When Al₂Mn (Cmmm) is calculated with r²SCAN, the Mn-site Vzz is -0.57 ×10²¹ V/m², the EFG asymmetry parameter η at the Mn site is 0.43, the magnitude of the Mn quadrupole coupling constant is 4.59 MHz and the maximum manganese nuclear quadrupole resonance (NQR) frequency is 1.33 MHz.

When O₆Sc₂Sr₃ (I4/mmm) (under biaxial strain of -2.4% in the (001) plane) is calculated with r²SCAN, the low-frequency dielectric constant is 19.0.

When a nitrogen-site vacancy in BN (F-43m) (growth conditions giving the lowest defect formation energy) is calculated with r2SCAN with HSE06 band edges (remark: further charges may be stable), the ΔEf(q = -3) with the Fermi energy at the VBM is 19.01 eV.

We ran r²SCAN on CeO₄Sr₂ (Pbam) and found that its shear modulus of elasticity is 50.0 GPa, its Young's modulus is 129 GPa, its ν is 0.29, its density is 5.51 g/cm^3, its bulk modulus under hydrostatic loading is 101 GPa and its elastic anisotropy (universal index) is 0.46.

We ran HSE06 on Ac₄F₂O₂Se₃ (P-3m1) and found that its computed band-gap energy is 3.29 eV.

We ran MS0 on stannite Cu₂GeHgTe₄ and found that its volume per atom is 27.8 Å^3/atom.

We ran r²SCAN on AgMnO₈Se₂ (C2/m) (remark: has imaginary modes) and found that its min. phonon freq. (imag. as negative) is -93 cm⁻¹.

We ran HSE06 on MoNbRu (P4/nmm) and found that its computed band-gap energy is 0.00 eV.

We ran r2SCAN+rVV10 with HSE06 band edges on a strontium-site vacancy in As₄SnSr₃ (Pnma) (Wyckoff 8d, x = 0.05, y = 0.55, z = 0.31, optimal growth conditions for forming this defect) (remark: further charges may be stable) and found that its ΔEf(q = -2) with the Fermi energy at the VBM is 2.10 eV.

When Al₃Zr₅ (I4/mcm) is calculated with EAM (force field), the volume per atom is 21.5 Å^3/atom.

We ran PBEsol on GaAlB3N5 (R3m) and found that its softest optical mode frequency at q = 0 (negative if unstable) is 124.4 cm⁻¹.

When C3H8O6P2Zn (P21/c) is calculated with r2SCAN+rVV10 shifted to the HSE06 gap, the refractive index at 589 nm for light polarized along b is 1.61, the index of refraction at 589 nm for light polarized 52° from the c-axis is 1.61 and the refractive index at 589 nm for light polarized at 27° to a is 1.62.

When gallium-site magnesium in luzonite AlAs₄Ga₃ (P-43m) (growth conditions giving the lowest defect formation energy) is calculated with r2SCAN with HSE06 band edges, the ΔEf(q = 0) with the Fermi energy at the VBM is 1.12 eV and the ΔEf(q = -1) with the Fermi energy at the VBM is 1.16 eV.

We ran r2SCAN+rVV10 on Mo0.25W0.75Te2 on WSe2 and found that its interlayer adhesion energy is 17.41 meV Å⁻², its d_interlayer is 3.722 Å and its interfacial dipole is -0.041 eV.

When YAu4 (I4/m) is calculated with r²SCAN, the yttrium 4d occupation number per atom is 2.3, the barycentre of the filled part of the Y 4d band referenced to the Fermi energy is -3.27 eV, the gold 5d occupation number per atom is 9.7 and the barycentre of the filled part of the Au 5d band referenced to the Fermi energy is -4.60 eV.

We ran r²SCAN on GaLaNi (P2₁/c) and found that its elastic constant C44 is 33.8 GPa, its elastic constant C55 is 18.2 GPa, its elastic constant C66 is 29.3 GPa, its elastic constant C15 is -8.0 GPa, its elastic constant C25 is 3.5 GPa and its elastic constant C35 is 12.9 GPa.